Simulation summary

MACE-MPA-0 (machine-learned potential) predicts that MoWTl2O8 (Immm) has a unit cell volume of 330.9 Å³, a number of formula units Z of 2 and a volume per atom of 13.79 Å³.

r2SCAN meta-GGA predicts that OTa (Fm-3m) has a unit cell volume of 88.89 Å³, a number of formula units Z of 4 and a volume per atom of 11.11 Å³.

DFT (PBEsol) gives CaMg2O8V2 (R3m) a unit cell volume (hexagonal axes, Z = 3) of 461.1 Å³.

MACE-MPA-0 (machine-learned potential) gives Cd3PbTe4 (P-43m) a unit cell volume of 323.1 Å³ and a number of formula units Z of 1.

r2SCAN+rVV10 gives CI2Y2 (R-3m) a unit cell volume (hexagonal axes) of 404.2 Å³ and a number of atoms in the cell of 15.

HSE06 hybrid DFT gives BiInO2 (P63/mmc) a unit cell volume (8 atoms) of 133.0 Å³.

r2SCAN meta-GGA predicts that Au2CaPd3 (Cmmm) has a unit cell volume (Z = 2) of 227.4 Å³.

PET-OMat-S (machine-learned potential) predicts that C2NbSi (P3m1) has a unit cell volume (Z = 2) of 99.57 Å³.

r2SCAN meta-GGA predicts that AuHf3Sb2Zr3 (P-62m) has a unit cell volume of 196.7 Å³, a number of formula units Z of 1 and a volume per atom of 21.85 Å³.

SCAN gives Ag3BY (Pm-3m) a unit cell volume of 87.49 Å³ and a number of atoms in the cell of 5.

SevenNet-0 (machine-learned potential) predicts that Cs3I6Sc (Fm-3m) has a unit cell volume of 2207 Å³, a number of atoms in the cell of 40 and a volume per atom of 55.18 Å³.

MS2 predicts that Ge5Si3 (P3m1) has a unit cell volume of 174.2 Å³ and a number of formula units Z of 1.

r2SCAN meta-GGA gives Sc2Mn3Al (C2) a unit cell volume (12 atoms) of 212.0 Å³ and a volume per atom of 17.67 Å³.

r2SCAN meta-GGA gives SrSnF6 (R-3) a unit cell volume (hexagonal axes, 24 atoms) of 478.6 Å³.

r2SCAN+rVV10 gives Pb3U2Se8 (C2/m) a unit cell volume of 807.3 Å³ and a number of formula units Z of 2.

r2SCAN+rVV10 gives Hf2Te5 (Pmma) a unit cell volume (14 atoms) of 462.6 Å³.

r2SCAN+rVV10 gives Au3O4Zn (R-3m) a unit cell volume (hexagonal axes, 48 atoms) of 843.8 Å³.

HSE06 hybrid DFT predicts that CdI6RhTl (P312) has a unit cell volume (9 atoms) of 362.9 Å³.

r2SCAN meta-GGA predicts that Sr2ZnO2(SeO4) (Pc) has a unit cell volume (Z = 4) of 614.4 Å³.

r2SCAN+rVV10 predicts that Fe2Se4Sr (I422) has a unit cell volume of 356.9 Å³ and a number of formula units Z of 2.

DFT (PBE) gives O6RhSbSr2 (P21/c) a unit cell volume (20 atoms) of 260.4 Å³.

r2SCAN meta-GGA predicts that AlN2Ta (P63/mmc) has a unit cell volume (8 atoms) of 75.28 Å³ and a volume per atom of 9.410 Å³.

PET-OMAD-S (machine-learned potential) predicts that Ga2MgSe2Te2 (C2) has a unit cell volume of 393.8 Å³, a number of atoms in the cell of 14 and a volume per atom of 28.13 Å³.

r2SCAN+rVV10 predicts that MoO7Si2 (P21) has a unit cell volume (80 atoms) of 1026 Å³.